Calculated properties

r2SCAN+rVV10 run on InSmSrSeS3 (Pnma, no. 62) finished: unit-cell volume = 819.0 Å³, number of atoms in the cell = 28, volume per atom = 29.25 Å³